r²SCAN predicts that orthorhombic BaIn2O4 (Pnma) has a constant-volume heat capacity at 50 K of 27.3 J/(mol K), a constant-volume heat capacity at 100 K of 68.6 J/(mol K), a constant-volume heat capacity at 200 K of 123.2 J/(mol K), a constant-volume heat capacity at 298 K of 146.3 J/(mol K), a constant-volume heat capacity at 600 K of 166.6 J/(mol K) and a constant-volume heat capacity at 1000 K of 171.5 J/(mol K).

Experiment gives CaAl2Si2O8 (anorthite, P-1) a heat capacity of 207 J/(mol K). r²SCAN gives CaAl2Si2O8 (P-3c1) a constant-volume heat capacity at 50 K of 21 J/(mol K), a constant-volume heat capacity at 100 K of 73 J/(mol K), a constant-volume heat capacity at 200 K of 153 J/(mol K), a constant-volume heat capacity at 298 K of 207 J/(mol K), a constant-volume heat capacity at 600 K of 280 J/(mol K) and a constant-volume heat capacity at 1000 K of 307 J/(mol K).

r2SCAN+rVV10 predicts that monoclinic AgCdInS3 (Cm) has a constant-volume heat capacity at 50 K of 55.2 J/(mol K), a constant-volume heat capacity at 100 K of 91.2 J/(mol K), a constant-volume heat capacity at 200 K of 127.2 J/(mol K), a constant-volume heat capacity at 298 K of 138.6 J/(mol K), a constant-volume heat capacity at 600 K of 146.4 J/(mol K) and a constant-volume heat capacity at 1000 K of 148.8 J/(mol K).

In experiments on Mn3Si (Fm-3m), the heat capacity is 99.94 J/(mol K) (293 K). r²SCAN predicts that D03 trimanganese silicide (Mn3Si) has a constant-volume heat capacity at 50 K of 10.0 J/(mol K), a constant-volume heat capacity at 100 K of 41.2 J/(mol K), a constant-volume heat capacity at 200 K of 76.4 J/(mol K), a constant-volume heat capacity at 298 K of 88.0 J/(mol K), a constant-volume heat capacity at 600 K of 96.8 J/(mol K) and a constant-volume heat capacity at 1000 K of 98.8 J/(mol K).